Computed values

r²SCAN+rVV10 predicts that BaAgSbSe3 (P21/m) has a bulk elastic modulus of 38 GPa.
r²SCAN+rVV10 gives C36H34CoN2O6 (P-1) a bulk elastic modulus of 15 GPa.